{"formula": "orthorhombic La4Ba4Sb3As", "sg": "Amm2", "xc": "PBEsol", "remark": "doubtful: it relaxed to a cell whose proportions differ from the given one's by over 8%", "cell volume V [Å³]": 849.0, "number of atoms in the cell": 24}
{"formula": "tetragonal GaInAg2Se4", "sg": "I-42m", "xc": "PBEsol", "unit-cell volume [Å³]": 412.0, "number of atoms in the cell": 16}
{"formula": "tetragonal CoNaP", "sg": "P4/nmm", "xc": "r2SCAN", "unit cell volume [Å³]": 94.44, "number of atoms in the cell": 6}
{"formula": "tetragonal Mn2CdO4", "sg": "I41/amd", "xc": "PBE", "unit cell volume (28 atoms) [Å³]": 344.4}
{"formula": "YZn3Ni2", "sg": "Cmmm", "xc": "PET-OMat-S (machine-learned potential)", "cell volume V (12 atoms) [Å³]": 185.7}
{"formula": "orthorhombic TaAlO2Se2", "sg": "Cmmm", "xc": "PBEsol", "unit-cell volume [Å³]": 183.9, "number of atoms in the cell": 12}
{"formula": "B11 AuTi", "xc": "MACE-MPA-0 (machine-learned potential)", "conventional cell volume [Å³]": 67.37, "number of formula units Z": 2}
{"formula": "monoclinic Cu3O4", "sg": "C2/m", "xc": "r2SCAN+U+rVV10", "volume of the unit cell [Å³]": 142.8, "number of atoms in the cell": 14}
{"formula": "orthorhombic SiGe", "sg": "Fmmm", "xc": "M06-SX", "unit-cell volume [Å³]": 354.6, "number of formula units Z": 8}
{"formula": "orthorhombic In2Sr9As6Te3", "sg": "Pmmn", "xc": "r2SCAN+rVV10", "unit-cell volume [Å³]": 1289, "number of atoms in the cell": 40}
{"formula": "matlockite-type SrFBr", "xc": "r2SCAN", "volume of the conventional unit cell [Å³]": 131.8, "number of atoms in the cell": 6}
{"formula": "tetragonal HgPtSeTe", "sg": "P4/mmm", "xc": "optB88-vdW", "volume of the unit cell (4 atoms) [Å³]": 94.34}
{"formula": "δ-NbN", "xc": "LDA", "unit cell volume (Z = 4) [Å³]": 82.70}
{"formula": "Nb3B3C", "sg": "Cmcm", "xc": "r2SCAN", "conventional cell volume [Å³]": 293.4, "number of formula units Z": 4}
{"formula": "trigonal Hf2SeTe3", "sg": "P-3m1", "xc": "r2SCAN+D3(BJ)", "volume of the unit cell [Å³]": 354.4, "number of formula units Z": 2, "volume per atom [Å³]": 29.54}
{"formula": "Th2Ni2In", "sg": "Cmmm", "xc": "r2SCAN", "unit cell volume (Z = 2) [Å³]": 220.6, "volume per atom [Å³]": 22.06}
{"formula": "PbBi2TiO6", "sg": "R3", "xc": "MACE-MPA-0+D3(BJ) (machine-learned potential)", "unit cell volume (hexagonal axes, 30 atoms) [Å³]": 453.9}
{"formula": "cubic Mg2Si", "sg": "Fm-3m", "xc": "r2SCAN", "cell volume V (12 atoms) [Å³]": 253.4}
{"formula": "tetragonal SnAg2MgTe4", "sg": "I-4", "xc": "r2SCAN", "unit-cell volume (16 atoms) [Å³]": 537.0, "volume per atom [Å³]": 33.56}
{"formula": "monoclinic Ga2Si2O7", "sg": "C2/m", "xc": "PBEsol+D3", "volume of the unit cell (22 atoms) [Å³]": 227.9}
{"formula": "orthorhombic FeSi2", "sg": "Fmmm", "xc": "r2SCAN", "cell volume [Å³]": 292.6, "number of formula units Z": 8, "volume per atom [Å³]": 12.19}
{"formula": "rhombohedral AlGa2In2Sb5", "sg": "R3m", "xc": "r2SCAN", "cell volume (hexagonal axes, 30 atoms) [Å³]": 944.9, "volume per atom [Å³]": 31.50}
{"formula": "tetragonal TaLuO4", "sg": "I-4m2", "xc": "PBEsol", "conventional cell volume [Å³]": 169.5, "number of atoms in the cell": 12}
{"formula": "rhombohedral AlNb2C", "sg": "R3m", "xc": "OFR2", "unit cell volume (hexagonal axes, Z = 3) [Å³]": 172.5}
{"formula": "orthorhombic Al2SeF4", "sg": "Cmmm", "xc": "r2SCAN+rVV10", "cell volume V [Å³]": 186.8, "number of atoms in the cell": 14}
{"formula": "monoclinic Mo7WN8", "sg": "Cm", "xc": "SevenNet-0 (machine-learned potential)", "volume of the conventional unit cell [Å³]": 329.2, "number of formula units Z": 2, "volume per atom [Å³]": 10.29}
{"formula": "orthorhombic TlLiCl2", "sg": "Cmcm", "xc": "PBEsol", "unit-cell volume (Z = 4) [Å³]": 396.3, "volume per atom [Å³]": 24.77}
{"formula": "orthorhombic InSb3S6", "sg": "Cmc21", "xc": "r2SCAN+rVV10", "volume of the unit cell (40 atoms) [Å³]": 1044}
{"formula": "BaZn3Si", "sg": "R3m", "xc": "r2SCAN", "unit cell volume (hexagonal axes) [Å³]": 345.5, "number of formula units Z": 3}
{"formula": "cubic Pb4Se3S", "sg": "Pm-3m", "xc": "PBEsol", "unit-cell volume [Å³]": 222.2, "number of formula units Z": 1, "volume per atom [Å³]": 27.77}
{"formula": "orthorhombic PtCu", "sg": "Pmma", "xc": "r2SCAN", "cell volume V [Å³]": 53.83, "number of atoms in the cell": 4}
{"formula": "Hf5Al3N", "sg": "P63/mcm", "xc": "r2SCAN", "unit-cell volume (Z = 2) [Å³]": 317.3}